Calculated properties

compound	symmetry	method	remark	result
KIn2WF8	C2/m	r2SCAN+U	-	total magnetic moment 0.00 μB per formula unit
chalcopyrite InAgTe$_2$	-	r2SCAN	-	M$_{tot}$ per f.u. 0.00 Bohr magnetons
Cu$_2$Pd$_8$Mn	C2/m, #12	r2SCAN	-	magnetic moment per formula unit 0.00 μB
CoFeB$_2$	P2$_1$/m, #11	r2SCAN	other calculations of this phase find no net moment	net magnetic moment 1.23 μB/formula unit
Pb$_2$Ag$_2$O$_3$	P-1, #2	r2SCAN+rVV10	-	magnetic moment 0.00 μB per formula unit
Mo$_3$KS$_3$	P6$_3$/m, #176	HSEsol	-	total spin moment per formula unit 0.25 μB
PbFe$_2$Ba$_3$S$_9$	P-3m1, #164	PBEsol	another spin order may be lower	total spin moment 6.11 μB/formula unit
LiSc2OsO6	P21/c	PBEsol+SOC	another spin order may be lower	total spin moment 2.71 μB/formula unit
β-LiAsSe$_2$	-	r2SCAN	-	net moment 0.00 μB/formula unit
InI	Cmcm, #63	PBE	-	total spin moment 0.00 μB per formula unit
BiAu	Cmcm, #63	r2SCAN	-	magnetic moment per formula unit 0.00 μB
LiGeBO$_3$	P2$_1$, #4	HSE06	-	net moment 0.00 μB/formula unit
AlCoNb	Cmcm, #63	r2SCAN	-	total spin moment per formula unit 1.79 μB
VNbSr$_2$O$_7$	Cmc2$_1$, #36	PBE+U	-	total magnetic moment per formula unit 0.00 μB
Ti2Ir5ZnB2	P4/mbm	r2SCAN	-	net magnetic moment 0.00 μB/formula unit
In$_2$CsSbTe$_2$	P-4m2, #115	r2SCAN+rVV10	-	magnetic moment 0.00 μB/formula unit
InOF	Fddd, #70	r2SCAN+rVV10	-	net magnetic moment 0.00 μB per formula unit
wurtzite InAs	P63mc	HSE06+D3	-	total magnetic moment 0.00 μB per formula unit
1T-VSe$_2$	-	vdW-DF-cx	-	M$_{tot}$ per f.u. 0.71 Bohr magnetons
Ti5Co4Ag	P4/mmm	r2SCAN	doubtful	magnetic moment per formula unit 4.62 μB
L12 GaFe$_3$	Pm-3m, #221	r2SCAN	-	total magnetic moment 7.27 μB per formula unit
NbCs$_2$OBr$_5$	I4mm, #107	r2SCANh	-	magnetic moment 0.00 μB per formula unit
CoCuBeSi	F-43m	r2SCAN	-	magnetic moment per formula unit 0.00 μB
CuSnP	P63mc	r2SCAN+rVV10	-	net moment per formula unit 0.00 μB